DFT results

1. tetragonal Pd4NiAgIn6 [I4/mmm]: r2SCAN+rVV10 volume of the unit cell (Z = 2) 412.3 Å³, volume per atom 17.18 Å³
2. triclinic Ag11CuAl12Se12S12 [P1]: r2SCANh cell volume V 1082 Å³, number of atoms in the cell 48
3. rhombohedral Ta3Nb3Sn2 [R32]: PBE unit cell volume (hexagonal axes) 451.7 Å³, number of formula units Z 3, volume per atom 18.82 Å³
4. SrSnSe2 [P21/c]: r2SCAN+rVV10 conventional cell volume (16 atoms) 469.0 Å³
5. Hf2Be3 [Cmcm]: r2SCAN volume of the conventional unit cell 280.2 Å³, number of formula units Z 4, volume per atom 14.01 Å³
6. α-Rh2As: GAM cell volume 187.8 Å³, number of formula units Z 4
7. Cs2(OH)Br [P21/m]: r2SCAN+rVV10 volume of the unit cell 296.4 Å³, number of formula units Z 2
8. ZnNiAl4O8 [F-43m]: r2SCAN+U unit cell volume (56 atoms) 528.6 Å³
9. chalcopyrite ZnGeP2 [I-42d]: r2SCAN volume of the unit cell 317.9 Å³, number of formula units Z 4
10. orthorhombic CaGdZn4 [Imm2]: r2SCAN unit-cell volume 244.2 Å³, number of atoms in the cell 12
11. tetragonal CuSiP2 [I-42d]: r2SCAN+SOC volume of the conventional unit cell 283.6 Å³, number of formula units Z 4
12. monoclinic AsP3Se6 [Cm]: PET-OMat-S+D3(BJ) (machine-learned potential) volume of the conventional unit cell 437.2 Å³, number of atoms in the cell 20
13. rhombohedral CaCS3 [R-3c]: MACE-MPA-0 (machine-learned potential) (remark: doubtful: it relaxed to a cell whose proportions differ from the given one's by over 8%) unit cell volume (hexagonal axes, 30 atoms) 693.0 Å³, volume per atom 23.10 Å³
14. tetragonal TiCoPtAl [I-4m2]: HISS unit-cell volume 107.0 Å³, number of formula units Z 2
15. hexagonal BeIn2SiC2 [P-6m2]: rev-vdW-DF2 unit-cell volume 97.77 Å³, number of formula units Z 1, volume per atom 16.30 Å³
16. orthorhombic TaNbP2 [Imm2]: PET-OMAD-S (machine-learned potential) unit cell volume 124.1 Å³, number of formula units Z 2, volume per atom 15.51 Å³